First-principles data

BaAl<sub>2</sub>Br<sub>8</sub> in #13; r2SCAN+rVV10; average net Bader charge per Ba atom 1.59 e; average net Bader charge per Al atom 2.36 e; average net Bader charge per Br atom -0.79 e
calcium bromide chloride in #11; r2SCAN+rVV10; average net Bader charge per Ca atom 1.58 e; average net Bader charge per Br atom -0.78 e; average net Bader charge per Cl atom -0.80 e